First-principles data

Calculations on a Eu atom occupying a Sr lattice site in BaSrMgSi2O7 (P21) with r2SCAN with HSE06 band edges yield a charge-state transition level (+1/0) referenced to the VBM of 3.16 eV and a charge-state transition level (+1/0) under the CBM of 3.14 eV.
Calculations on Gd2Ni12P7 (gadolinium nickel phosphide) (P-6) with r²SCAN yield a total magnetic moment per atom of 0.00 μB/atom.
With PBEsol, we obtain for SrAu2B2 (strontium gold boride) (Fddd) a formation enthalpy of 0.06 eV atom⁻¹.
With r²SCAN, we obtain for Dy3CoGaSe7 (dysprosium cobalt gallium selenide) (P63) a formation enthalpy of -1.54 eV atom⁻¹.
With r²SCAN, we obtain for MgZrPt2Sb2 (magnesium zirconium platinum antimonide) (I-42d) a Pugh's ratio B/G of 2.14, a speed of longitudinal sound waves of 4.52 km/s, a transverse sound velocity of 2.42 km/s, a mean sound velocity vm of 2.70 km/s, a Debye temperature of 290 K and a κ_min of 0.68 W/mK.
With HSE06, we obtain for Zr2CuGe (zirconium copper germanide) (P4/mmm) a calculated band gap of 0.00 eV.
With r²SCAN, we obtain for the (103) surface of Rh2BeAl intermetallic (P4/mmm) an E_vac − EF of 4.56 eV.
With r²SCAN, we obtain for ZrTa4Mn5 intermetallic (P4/mmm) a formation enthalpy of -0.07 eV atom⁻¹.